| compound | symmetry | functional | remark | result |
|---|---|---|---|---|
| rhombohedral TlHF2 | R-3m, No. 166 | PET-MAD-S 1.6 (machine-learned potential) | - | cell volume V (hexagonal axes, Z = 3) 232.1 Å³ |
| hexagonal magnesium diboride | - | PET-OMAD-S (machine-learned potential) | - | unit cell volume 28.44 Å³; number of atoms in the cell 3 |
| monoclinic In8N7P | Cm, No. 8 | r2SCAN meta-GGA | - | cell volume (32 atoms) 533.3 Å³ |
| trigonal SnPdGe | P3m1, No. 156 | r2SCAN meta-GGA | - | unit-cell volume 195.2 Å³; number of atoms in the cell 9; volume per atom 21.69 Å³ |
| monoclinic PtRh3Mn | P21/m, No. 11 | r2SCAN meta-GGA | not the ground state | cell volume (10 atoms) 141.2 Å³; volume per atom 14.12 Å³ |
| hexagonal SnZnLi5Sb | P-6m2, No. 187 | r2SCAN+rVV10 | - | volume of the unit cell (Z = 1) 154.2 Å³ |
| rhombohedral TiZrN2 | R-3m, No. 166 | r2SCAN meta-GGA | - | volume of the conventional unit cell (hexagonal axes) 129.7 Å³; number of formula units Z 3 |
| trigonal Hf3AsN3 | P-31m, No. 162 | HSE06 hybrid DFT | - | cell volume (Z = 2) 222.7 Å³ |
| monoclinic LuGa3O6 | Cm, No. 8 | DFT (PBEsol) | - | conventional cell volume 232.4 Å³; number of atoms in the cell 20 |
| orthorhombic GaZn2AuSr | Imm2, No. 44 | PET-MAD-S 1.6 (machine-learned potential) | - | unit-cell volume (Z = 2) 207.6 Å³ |
| 2H-tin(IV) sulfide | - | r2SCAN+D3(BJ) | - | unit cell volume 69.04 Å³; number of atoms in the cell 3; volume per atom 23.01 Å³ |
| tetragonal ZnNb | P4/nmm, No. 129 | r2SCAN meta-GGA | - | unit cell volume 66.68 Å³; number of atoms in the cell 4 |
| Cr2TeO6 | P42/mnm | DFT (PBE) | not the ground state | unit cell volume 193.3 Å³; number of formula units Z 2 |
| tetragonal W2Ti2N3 | I4/mmm, No. 139 | DFT-LDA | - | cell volume 145.0 Å³; number of atoms in the cell 14 |
| tetragonal PdCo2FeN | P4/mmm, No. 123 | optB86b-vdW | - | unit-cell volume (Z = 1) 54.39 Å³ |
| tetragonal Ag2Sc | I4/mmm, No. 139 | DFT (PBE) | - | conventional cell volume (6 atoms) 114.1 Å³ |